Simulation summary

* RbYW2O8 [C2/c]: r²SCAN ΔE_hull 0.0 meV per atom, atomization energy per atom 6.40 eV atom⁻¹, crystal density 6.94 g/cc, spin-orbit-corrected formation energy per atom -2.765 eV atom⁻¹
* Ce2I3Cl2 [C2/m, No. 12]: r2SCAN+U ΔE_hull 15 meV per atom, crystal density 4.77 g/cc
* NaCl-type NaI: r2SCAN+rVV10 ΔE_hull 0.0 meV per atom, atomization energy per atom 2.77 eV atom⁻¹, crystal density 3.80 g/cc, spin-orbit-corrected formation energy per atom -1.458 eV atom⁻¹ [measured: cohesive energy = 120.8 kcal/mol (298 K), density = 3.7 g/cm³ (Tl-activated, about 0.1 mol%), formation enthalpy = -288 kJ/mol (298 K)]
* KI2 [I4/mmm, No. 139]: r2SCAN+rVV10 ΔE_hull 38 meV per atom, atomization energy per atom 2.38 eV atom⁻¹, crystal density 3.71 g/cc, spin-orbit-corrected formation energy per atom -1.092 eV atom⁻¹
* HfCu2Te2S [C2/m, No. 12]: r²SCAN ΔE_hull 26 meV per atom, atomization energy per atom 4.33 eV atom⁻¹, crystal density 7.07 g/cc, spin-orbit-corrected formation energy per atom -0.715 eV atom⁻¹
* Y7LaO12 [I212121, No. 24]: r²SCAN ΔE_hull 13 meV per atom, atomization energy per atom 7.18 eV atom⁻¹, crystal density 5.16 g/cc
* La7Ta3W4O30 [P-1]: r²SCAN ΔE_hull 0.0 meV per atom, atomization energy per atom 7.07 eV atom⁻¹, crystal density 7.80 g/cc, spin-orbit-corrected formation energy per atom -3.232 eV atom⁻¹
* CsNaPbF6 [P312]: r²SCAN ΔE_hull 23 meV per atom, atomization energy per atom 3.69 eV atom⁻¹, crystal density 4.12 g/cc, spin-orbit-corrected formation energy per atom -2.562 eV atom⁻¹
* SnNpNa2O6 [P21/c, No. 14]: r²SCAN ΔE_hull 29 meV per atom, atomization energy per atom 5.09 eV atom⁻¹, crystal density 6.51 g/cc, spin-orbit-corrected formation energy per atom -2.433 eV atom⁻¹
* MoO2(HPO4)·H2O [P21/m, No. 11]: r2SCAN+rVV10 ΔE_hull 0.0 meV per atom, atomization energy per atom 4.84 eV atom⁻¹, crystal density 2.92 g/cc
* LaInP2O8 [P-3, No. 147]: r²SCAN ΔE_hull 57 meV per atom, atomization energy per atom 5.70 eV atom⁻¹, crystal density 4.71 g/cc
* AlLi2BS4 [I-4, No. 82]: r²SCAN ΔE_hull 28 meV per atom, atomization energy per atom 4.26 eV atom⁻¹, crystal density 2.15 g/cc
* SnPr2I2 [P-3m1, No. 164]: r2SCAN+rVV10 (remark: 4f levels left out) ΔE_hull 0.0 meV per atom, crystal density 5.62 g/cc, spin-orbit-corrected formation energy per atom -1.345 eV atom⁻¹
* V2Tm2O7 [Fd-3m, No. 227]: r2SCAN+U (remark: 4f levels left out) ΔE_hull 33 meV per atom, crystal density 7.55 g/cc, non-4f contribution to the total magnetic moment 2 μB per formula unit
* TcLi3O4 [Pmmn, No. 59]: r²SCAN ΔE_hull 0.0 meV per atom, atomization energy per atom 4.81 eV atom⁻¹, crystal density 3.75 g/cc
* Zn4RbAs3 [P4/mmm, No. 123]: r²SCAN ΔE_hull 0.0 meV per atom, atomization energy per atom 2.30 eV atom⁻¹, crystal density 5.29 g/cc
* Cu8GeSe6 [Cc, No. 9]: r²SCAN ΔE_hull 72 meV per atom, atomization energy per atom 3.50 eV atom⁻¹, crystal density 6.34 g/cc [measured: Cu8GeSe6 (α, hexagonal, P63cm): density = 6.6 g/cm³]
* AgICl5 [P-1, No. 2]: r2SCAN+rVV10 ΔE_hull 40 meV per atom, atomization energy per atom 2.01 eV atom⁻¹, crystal density 3.25 g/cc, spin-orbit-corrected formation energy per atom -0.411 eV atom⁻¹
* Tl2CsSeF [P21/m, No. 11]: r2SCAN+rVV10 ΔE_hull 55 meV per atom, atomization energy per atom 3.18 eV atom⁻¹, crystal density 6.86 g/cc, spin-orbit-corrected formation energy per atom -1.327 eV atom⁻¹
* In2BiLiO6 [R3, No. 146]: r²SCAN ΔE_hull 36 meV per atom, atomization energy per atom 4.13 eV atom⁻¹, crystal density 7.13 g/cc, spin-orbit-corrected formation energy per atom -1.514 eV atom⁻¹
* Ba3Li2Si2 [Pbcm, No. 57]: r²SCAN ΔE_hull 24 meV per atom, atomization energy per atom 3.02 eV atom⁻¹, crystal density 3.77 g/cc
* PuPtBr6 [C2/m, No. 12]: r2SCAN+rVV10 ΔE_hull 88 meV per atom, atomization energy per atom 3.38 eV atom⁻¹, crystal density 6.12 g/cc, spin-orbit-corrected formation energy per atom -1.036 eV atom⁻¹
* C15H19NO [P-1, No. 2]: r2SCAN+rVV10 ΔE_hull 155 meV per atom, atomization energy per atom 4.76 eV atom⁻¹, crystal density 1.25 g/cc
* Rb2U3O8(IO3)4 [P-1]: r²SCAN ΔE_hull 0.0 meV per atom, atomization energy per atom 4.53 eV atom⁻¹, crystal density 5.67 g/cc, spin-orbit-corrected formation energy per atom -1.786 eV atom⁻¹
* Mn5LaSr4O13 [Pm, No. 6]: r2SCAN+U ΔE_hull 2 meV per atom, crystal density 5.60 g/cc
* NbSe2I2 [C2/m]: r2SCAN+rVV10 ΔE_hull 0.0 meV per atom, atomization energy per atom 3.69 eV atom⁻¹, crystal density 5.54 g/cc, spin-orbit-corrected formation energy per atom -0.668 eV atom⁻¹
* Na2LiCrH6 [Fm-3m]: r²SCAN ΔE_hull 0.0 meV per atom, atomization energy per atom 2.43 eV atom⁻¹, crystal density 1.89 g/cc
* Rb3SmCl6 [P21/c]: r2SCAN+rVV10 (remark: 4f levels left out) ΔE_hull 33 meV per atom, crystal density 3.05 g/cc
* In2CaAs2 [R-3m, No. 166]: r2SCAN+rVV10 ΔE_hull 0.0 meV per atom, atomization energy per atom 3.49 eV atom⁻¹, crystal density 5.26 g/cc
* LiH2AsO4 [Pna21, No. 33]: r²SCAN ΔE_hull 5 meV per atom, atomization energy per atom 4.02 eV atom⁻¹, crystal density 2.72 g/cc
* Y3LaSe6 [P21/m, No. 11]: r2SCAN+rVV10 ΔE_hull 0.0 meV per atom, atomization energy per atom 5.60 eV atom⁻¹, crystal density 5.42 g/cc
* AgTeO4 [P21/c, No. 14]: r²SCAN ΔE_hull 0.0 meV per atom, atomization energy per atom 3.47 eV atom⁻¹, crystal density 6.97 g/cc, spin-orbit-corrected formation energy per atom -0.714 eV atom⁻¹